Calculated properties

According to r²SCAN+rVV10 with HSE06 band edges, AlInP2(001) [zincblende (100)] covered by CoGe(001) (remark: this method failed a lab check: a barrier's change between two metals on one substrate) has a Schottky barrier height for electrons of 1.21 eV and a Schottky barrier height for holes of 0.98 eV.
According to r²SCAN+rVV10 with HSE06 band edges, InSbS3(001) covered by ScSi(010) (remark: this method failed a lab check: a barrier's change between two metals on one substrate) has a Schottky barrier height for electrons of -0.03 eV and a Schottky barrier height for holes of 2.18 eV.
At the r²SCAN with HSE06 band edges level, Sc3RuC4 on diamond(110) (remark: this method failed its lab check) shows a Schottky barrier height for electrons of 4.19 eV and a Schottky barrier height for holes of 1.11 eV.
According to r²SCAN+rVV10 with HSE06 band edges, Re(0001) on top of Hf-terminated SrHfO3(010) has a Schottky barrier height for electrons of 2.31 eV.
At the r²SCAN with HSE06 band edges level, a film of Dy on 4H-SiC(0001) (remark: this method failed its lab check; 4f levels left out) shows a Schottky barrier height for electrons of 0.96 eV and a Schottky barrier height for holes of 2.18 eV.
At the r²SCAN+rVV10 with HSE06 band edges level, Re(0001) on ZrO2(001) (baddeleyite structure) shows a Schottky barrier height for electrons of 1.47 eV.
At the r²SCAN+rVV10 with HSE06 band edges level, tetragonal BaTiO3(100) covered by TiW(100) [bcc (100)] (remark: this method failed a lab check: a barrier's change between two metals on one substrate) shows a Schottky barrier height for electrons of 0.19 eV and a Schottky barrier height for holes of 3.10 eV.
According to r²SCAN+rVV10 with HSE06 band edges, GdScO3(110) covered by Ta2N(10-10) (remark: this method failed a lab check: a barrier's change between two metals on one substrate; 4f levels left out) has a Schottky barrier height for electrons of 1.69 eV and a Schottky barrier height for holes of 4.59 eV.
At the r²SCAN+rVV10 with HSE06 band edges level, Fm-3m Ir(111) on Cmcm Al2TiO5(010) (remark: this method failed a lab check: a barrier's change between two metals on one substrate) shows a Schottky barrier height for electrons of 1.28 eV and a Schottky barrier height for holes of 3.45 eV.
According to r²SCAN+rVV10 with HSE06 band edges, cubic HfO2(111) covered by V3Sb(111) (remark: this method failed a lab check: a barrier's change between two metals on one substrate) has a Schottky barrier height for electrons of 1.32 eV and a Schottky barrier height for holes of 4.11 eV.
According to r²SCAN+rVV10 with HSE06 band edges, Fm-3m Pt(111) on Pnma Ca2Ge(001) (remark: this method failed a lab check: a barrier's change between two metals on one substrate) has a Schottky barrier height for electrons of 0.702 eV and a Schottky barrier height for holes of -0.00770 eV.
At the r²SCAN+rVV10 with HSE06 band edges level, Ta3N5(023) covered by Pt(100) (remark: this method failed a lab check: a barrier's change between two metals on one substrate) shows a Schottky barrier height for electrons of 0.75 eV and a Schottky barrier height for holes of 1.49 eV.
According to r²SCAN+rVV10 with HSE06 band edges, Ir(111) on top of CaWO4(001) has a Schottky barrier height for electrons of 1.66 eV.
At the r²SCAN+rVV10 with HSE06 band edges level, CdCl2(0001) covered by NiGe(101) (remark: this method failed a lab check: a barrier's change between two metals on one substrate) shows a Schottky barrier height for electrons of 0.860 eV and a Schottky barrier height for holes of 4.00 eV.
At the r²SCAN+rVV10 with HSE06 band edges level, TiN(001) on top of polar orthorhombic hafnia-type HfO2(100) shows a Schottky barrier height for electrons of 1.58 eV. In experiments on TiN on HfO2 (monoclinic), the Schottky barrier for electrons is 2 eV (film, XPS and XAS).
At the r²SCAN+rVV10 with HSE06 band edges level, Ag2GeS3(010) covered by MoP(0001) (remark: this method failed a lab check: a barrier's change between two metals on one substrate) shows a Schottky barrier height for electrons of 0.67 eV and a Schottky barrier height for holes of 0.95 eV.